Calculated properties

crystal & space group & theory & remark & result \\
\hline
AuFeI4 & I-4 & AM05 & not the ground state & unit cell volume 430.0 Å³; number of formula units Z 2 \\
SrMgSnO4 & Pmc21 & DFT-r2SCAN & - & unit cell volume 341.9 Å³; number of formula units Z 4 \\
Sc2GaAl2As5 & Imm2 & SevenNet-0 (machine-learned potential) & - & unit cell volume (Z = 2) 507.7 Å³; volume per atom 25.39 Å³ \\
C7Si3 & R3m & SevenNet-l3i5 (machine-learned potential) & - & unit cell volume (hexagonal axes, Z = 3) 264.1 Å³ \\
CsMo3S3 & P63/m & DFT-r2SCAN & - & unit cell volume (Z = 2) 339.8 Å³ \\
CrI3 & C2/m & r2SCAN+rVV10 & - & unit cell volume (16 atoms) 548.2 Å³ \\
Sr2HgAsSb & Cmc21 & DFT-r2SCAN & - & unit cell volume 626.1 Å³; number of formula units Z 4; volume per atom 31.31 Å³ \\
Co5Pd & P4/mmm & DFT-PBEsol & - & unit cell volume 66.95 Å³; number of formula units Z 1 \\
ordered In0.25Ga0.75Te0.75Se0.25 & P3m1 & HSE06+D3 & - & unit cell volume 246.4 Å³; number of atoms in the cell 8; volume per atom 30.80 Å³ \\
ordered Hf0.5Ti0.5Se2 & P2/m & optPBE-vdW & - & unit cell volume 147.9 Å³; number of atoms in the cell 6 \\
Ba3Ru4Sn13 & Pm-3n & DFT-r2SCAN & - & unit cell volume 1013 Å³; number of formula units Z 2 \\
K2Ba3Sr2Ca & R3m & PET-OMAD-S (machine-learned potential) & - & unit cell volume (hexagonal axes) 1372 Å³; number of formula units Z 3 \\